Calculated properties

[rVV10] SrHfO3 in Pnma: volume of the conventional unit cell = 281.2 Å³, number of formula units Z = 4
[DFT (PBEsol)] Ni3Sb3Sc2Tb in I-4m2: volume of the conventional unit cell (18 atoms) = 343.6 Å³
[hybrid DFT (HSE06)] Ga2PSb in I-42d: volume of the conventional unit cell = 387.7 Å³, number of formula units Z = 4
[r2SCAN+D3(BJ)] In2SeTe in R3m: volume of the conventional unit cell (hexagonal axes) = 391.5 Å³, number of formula units Z = 3
[EAM (force field)] L10 AuCu: volume of the conventional unit cell (2 atoms) = 28.85 Å³
[PET-MAD-S 1.6 (machine-learned potential)] AgAlMo3Ru3 in Pmm2: volume of the conventional unit cell (8 atoms) = 119.6 Å³
[DFT (LDA)] Si4TiZr5 in P4/m: volume of the conventional unit cell = 174.3 Å³, number of atoms in the cell = 10, volume per atom = 17.43 Å³
[MACE-MPA-0 (machine-learned potential)] CuAgSb2Se4 in Pmn21: volume of the conventional unit cell (Z = 2) = 422.0 Å³
[r2SCAN+rVV10] Ga2MgN4Sn in Pmn21: volume of the conventional unit cell (Z = 2) = 200.3 Å³
[revPBE+D3(BJ)] Br2Cs2I4PbSn in Pmmm: volume of the conventional unit cell (Z = 1) = 454.5 Å³
[DFT (PBEsol)] Ni2Si2V in I4/mmm: volume of the conventional unit cell = 121.3 Å³, number of atoms in the cell = 10
[r2SCAN+U] Ba2CuTeO6 in Cmc21: volume of the conventional unit cell = 572.0 Å³, number of formula units Z = 4